First-principles data

Within DFT-HSE06, Rb2ThI5Br in I4mm is found to have a computed smallest direct band-gap energy Eg,dir of 3.78 eV, a computed energy gap including spin-orbit interaction of 3.53 eV and a computed minimum direct band gap with spin-orbit coupling of 3.53 eV.
As2S3O12 in P21/c was studied in DFT-HSE06, where its computed smallest direct band-gap energy Eg,dir equals 6.53 eV and its computed energy gap including spin-orbit interaction equals 6.47 eV.
Within r2SCAN+rVV10, C10H10S8 in P-1 is found to have a computed smallest direct band-gap energy Eg,dir of 1.87 eV.
Within DFT-HSE06, K3AgMo2O8 in P-3m1 is found to have a computed smallest direct band-gap energy Eg,dir of 4.87 eV and a computed energy gap including spin-orbit interaction of 4.73 eV.